Computed values

Crystal; Space group; System; Method; Remark; Result; observed
HfTi2Sn intermetallic; No. 47; -; PBEsol; -; "calculated density 8.722 g cm⁻³; mean NN distance 2.909 angstrom; lattice parameter along the a axis 3.193 angstrom; lattice parameter b 3.733 angstrom; c-axis lattice parameter 6.277 angstrom; mean Sn-site bond distance (CN = 12) 2.991 angstrom"; -
Na3Mo4O12 (sodium molybdenum oxide); No. 148; -; r²SCAN+U; -; "calculated density 3.93 g cm⁻³; energy above the convex hull of competing phases 42 meV atom⁻¹"; -
AuInS2 (gold indium sulfide); No. 121; -; r²SCAN+rVV10; -; "calculated density 6.20 g cm⁻³; energy of cohesion 3.60 eV/atom"; -
PbO2; P-1; -; r2SCAN; -; "calculated density 8.58 g cm⁻³; energy above the convex hull of competing phases 74 meV atom⁻¹; energy of cohesion 3.72 eV/atom"; PbO2 (P42/mnm): density = 9.3 g/cm³, cohesive energy = 3.34 eV per atom (heats of formation)
CaHf15O31 (calcium hafnium oxide); No. 1; -; r²SCAN+rVV10; -; "calculated density 9.62 g cm⁻³; energy above the convex hull of competing phases 52 meV atom⁻¹; energy of cohesion 7.86 eV/atom"; -
a-(Ta2O5)0.17(ZrO2)0.292(HfO2)0.269(SiO2)0.269; -; -; r²SCAN+rVV10; a learned potential made the glass; "mass density (ρ) 6.244 g cm⁻³; elastic modulus (E) 95.9 GPa; mean cationic coordination number ⟨CN⟩ 5.55; average bond length 1.991 angstrom; formation energy -3.29 eV/atom"; -
Na2AuSb (sodium gold antimonide); No. 63; -; r²SCAN+rVV10; -; "calculated density 6.03 g cm⁻³; energy of cohesion 2.73 eV/atom"; -
KCa7GaSn6Te7O42; No. 143; -; r²SCAN+rVV10; -; "calculated density 5.11 g cm⁻³; energy above the convex hull of competing phases 45 meV atom⁻¹; energy of cohesion 4.75 eV/atom"; -
In3Sn2GeSb3; No. 146; -; r2SCAN; -; "calculated density 6.669 g cm⁻³; mean NN distance 2.921 angstrom; lattice parameter along the a axis 7.329 angstrom; c-axis lattice parameter 16.38 angstrom; mean separation ⟨d⟩ between tin and its 6 closest neighbors 3.052 angstrom; mean separation ⟨d⟩ between germanium and its 6 closest neighbors 2.928 angstrom"; -
VO2 (vanadium oxide); No. 15; -; r²SCAN+U; -; calculated density 3.85 g cm⁻³; VO2 (P21/c): density = 4.65 g/cm³ (specific gravity)
Zn3CoO4 (zinc cobalt oxide); No. 156; -; r²SCAN+U; -; "calculated density 5.59 g cm⁻³; energy above the convex hull of competing phases 1 meV atom⁻¹"; -
a-Hf0.89Al0.11O1.803N0.095; -; -; r²SCAN+rVV10; a learned potential made the glass; mass density (ρ) 9.01 g cm⁻³; -
Sc3CuO (scandium copper oxide); No. 63; -; r2SCAN; -; "calculated density 4.44 g cm⁻³; energy above the convex hull of competing phases 60 meV atom⁻¹; energy of cohesion 5.18 eV/atom; N(EF) 0.93 per eV per atom"; -
Nd3FeO6 (neodymium iron oxide); No. 36; -; r2SCAN; -; "calculated density 6.48 g cm⁻³; energy above the convex hull of competing phases 0 meV atom⁻¹"; -
amorphous Si82Y18 oxide; -; -; r²SCAN+rVV10; a learned potential made the glass; "mass density (ρ) 2.796 g cm⁻³; elastic modulus (E) 69.839 GPa; mean cationic coordination number ⟨CN⟩ 4.319; average bond length 1.777 angstrom; formation energy -3.100 eV/atom"; -
Sr3ZnNb2O9 (strontium zinc niobium oxide); No. 164; -; r2SCAN; -; "calculated density 5.63 g cm⁻³; energy above the convex hull of competing phases -6 meV atom⁻¹; energy of cohesion 6.02 eV/atom"; density = 5.667 g/cm³ (1:2 ordered hexagonal perovskite, theoretical density from lattice parameters)
a-Si0.75Zr0.25O0.687N0.875; -; -; r²SCAN+rVV10; a learned potential made the glass; "mass density (ρ) 3.528 g cm⁻³; elastic modulus (E) 150.445 GPa; mean cationic coordination number ⟨CN⟩ 4.433; average bond length 1.851 angstrom; formation energy -1.989 eV/atom"; -
Mg26SnAs18; R-3m; -; r²SCAN+rVV10; -; "calculated density 3.64 g cm⁻³; energy above the convex hull of competing phases 33 meV atom⁻¹; energy of cohesion 3.07 eV/atom"; -
Ho2HgO4 (holmium mercury oxide); No. 12; -; r2SCAN; -; "calculated density 9.68 g cm⁻³; energy above the convex hull of competing phases -11 meV atom⁻¹"; -
Ho2Mg3Ga6Al9 intermetallic; No. 166; -; r2SCAN; -; "calculated density 4.92 g cm⁻³; energy above the convex hull of competing phases 66 meV atom⁻¹; N(EF) 0.34 per eV per atom"; -
Na2HgS2; P21/c; -; r²SCAN+rVV10; -; "calculated density 4.30 g cm⁻³; energy above the convex hull of competing phases 22 meV atom⁻¹; energy of cohesion 2.73 eV/atom"; -
YbGa4 intermetallic; No. 139; -; r2SCAN; -; calculated density 7.75 g cm⁻³; -
RuAl2Ge (ruthenium aluminum germanide); No. 63; without spin polarization; r2SCAN; -; "calculated density 6.13 g cm⁻³; energy of cohesion 4.71 eV/atom; N(EF) 0.248 per eV per atom"; -
C1b MnCoSb; -; -; r2SCAN; -; "calculated density 7.84 g cm⁻³; energy above the convex hull of competing phases 48 meV atom⁻¹; energy of cohesion 3.64 eV/atom; N(EF) 0.68 per eV per atom"; -
Ca16Hf15TeO48; No. 1; -; r2SCAN; -; "calculated density 6.81 g cm⁻³; energy above the convex hull of competing phases 35 meV atom⁻¹; energy of cohesion 6.87 eV/atom"; -
Sb3AsTe6; No. 11; -; r²SCAN+rVV10; -; calculated density 5.96 g cm⁻³; -
a-Zr0.88Y0.12O1.34N0.4; -; -; r²SCAN+rVV10; a learned potential made the glass; mass density (ρ) 5.48 g cm⁻³; -
SrBeF4 (strontium beryllium fluoride); No. 14; -; r²SCAN+rVV10; -; "calculated density 3.96 g cm⁻³; energy above the convex hull of competing phases -57 meV atom⁻¹; energy of cohesion 5.52 eV/atom"; -
WSi (tungsten silicide); No. 198; -; r2SCAN; -; "calculated density 12.28 g cm⁻³; energy above the convex hull of competing phases 77 meV atom⁻¹; energy of cohesion 6.48 eV/atom; N(EF) 0.52 per eV per atom"; -
amorphous Si63Ba37 oxynitride with 51% N; -; -; r²SCAN+rVV10; a learned potential made the glass; mass density (ρ) 4.09 g cm⁻³; -
Ni(NO3)2; No. 14; -; r²SCAN+U+rVV10; -; "calculated density 3.29 g cm⁻³; energy above the convex hull of competing phases -136 meV atom⁻¹"; -
Ba2ZnTeO6; No. 166; -; r²SCAN+rVV10; -; "calculated density 6.72 g cm⁻³; energy above the convex hull of competing phases 8 meV atom⁻¹; energy of cohesion 4.86 eV/atom"; -